Computed values

MACE-MPA-0 (machine-learned potential) predicts that LuSc2TaO7 [C2221] has a volume of the unit cell of 527.9 Å³, a number of atoms in the cell of 44 and a volume per atom of 12.00 Å³.
vdW-DF3-opt1 gives K2HSBr [P21/m] a unit cell volume (Z = 2) of 265.0 Å³.
HSE06 hybrid DFT predicts that CoNi3Si8 [Cmmm] has a cell volume V of 304.2 Å³, a number of atoms in the cell of 24 and a volume per atom of 12.67 Å³.
GGA-PBE gives Ru4GeSi3 [R3] a cell volume V (hexagonal axes) of 326.9 Å³ and a number of formula units Z of 3.
MACE-MPA-0 (machine-learned potential) gives Ti2MoCr3 [P4/mmm] a volume of the unit cell of 84.57 Å³, a number of formula units Z of 1 and a volume per atom of 14.09 Å³.
rVV10 gives ScMn2 Laves phase a volume of the unit cell of 169.1 Å³ and a number of atoms in the cell of 12.
DFT-LDA gives Ga3Al2P5 [R3m] a cell volume V (hexagonal axes) of 594.9 Å³ and a number of atoms in the cell of 30.
r2SCAN meta-GGA gives TlAl2ClF6 [P4bm] a unit cell volume (Z = 2) of 286.2 Å³ and a volume per atom of 14.31 Å³.
WC predicts that KRhO2 [P63/mmc] has a unit cell volume of 99.50 Å³ and a number of atoms in the cell of 8.
r2SCAN meta-GGA gives CuNiSb2 [P-3m1] a cell volume V (4 atoms) of 72.99 Å³.
r2SCAN+U+rVV10 predicts that Cs2CuCdBr6 [I4/mmm] has a cell volume V (Z = 2) of 629.4 Å³.
PET-OMAD-S (machine-learned potential) gives GeO2 [P21/c] a volume of the unit cell of 681.6 Å³, a number of formula units Z of 16 and a volume per atom of 14.20 Å³.
r2SCAN+rVV10 gives HfTa3Sn2C3 [P3m1] a cell volume of 131.9 Å³ and a number of formula units Z of 1.
BEEF-vdW predicts that TiZrNiSi3 [Amm2] has a volume of the conventional unit cell (12 atoms) of 183.1 Å³.
r2SCAN+rVV10 predicts that CsRbSn2I5Br [Pmc21] has a volume of the unit cell (20 atoms) of 863.2 Å³.
r2SCAN meta-GGA gives K2AuH5 [I4mm] a volume of the unit cell (16 atoms) of 274.1 Å³.
SevenNet-l3i5 (machine-learned potential) gives LaAuSi [P63mc] (remark: doubtful) a conventional cell volume (6 atoms) of 142.0 Å³.
r2SCAN+rVV10 predicts that C18H11O7PRe2 [P-1] has a unit cell volume of 951.6 Å³ and a number of atoms in the cell of 78.
GGA-PBEsol predicts that Ba2MgMoO6 [Fm-3m] has a cell volume of 521.4 Å³ and a number of formula units Z of 4.
r2SCAN meta-GGA predicts that Rb2MgThSe4 [P2/m] has a cell volume (Z = 1) of 246.6 Å³.
PET-MAD-S 1.6 (machine-learned potential) gives famatinite (Cu3SbS4) a volume of the conventional unit cell of 309.9 Å³ and a number of atoms in the cell of 16.
GGA-PBE predicts that InCrO3 [R3c] has a cell volume V (hexagonal axes) of 337.7 Å³ and a number of atoms in the cell of 30.
GGA-PBEsol predicts that TiTa2N3 [P-62m] has a cell volume of 61.62 Å³ and a number of atoms in the cell of 6.
GGA-PBEsol gives L21 Cu2HfAl a conventional cell volume of 231.2 Å³, a number of atoms in the cell of 16 and a volume per atom of 14.45 Å³.
PET-OMat-S (machine-learned potential) predicts that TiNiGe2Si2 [C2] has a unit cell volume of 175.3 Å³ and a number of formula units Z of 2.
GGA-PBEsol predicts that Ti3GaB4 [Pmmm] has a unit cell volume (Z = 1) of 79.91 Å³.
r2SCAN+rVV10 predicts that CsZnAs [Cmcm] has a volume of the unit cell of 430.4 Å³ and a number of formula units Z of 4.
r2SCAN+SOC predicts that Hf2Nb3Pt [R-3m] has a volume of the conventional unit cell (hexagonal axes) of 341.9 Å³, a number of formula units Z of 3 and a volume per atom of 19.00 Å³.
GGA-PBEsol gives La4SeS3O4 [Cm] a cell volume V of 460.8 Å³ and a number of atoms in the cell of 24.
r2SCAN+rVV10 gives cesium aluminum bromide (CsAlBr4) [Pnma] a unit cell volume of 876.0 Å³, a number of atoms in the cell of 24 and a volume per atom of 36.50 Å³.
r2SCAN meta-GGA predicts that sodium metathioantimonite (NaSbS2) [P4/mmm] has a volume of the unit cell of 85.21 Å³ and a number of formula units Z of 1.
r2SCAN meta-GGA gives Pd2Au2Zn [I4/mmm] a unit-cell volume of 155.4 Å³ and a number of formula units Z of 2.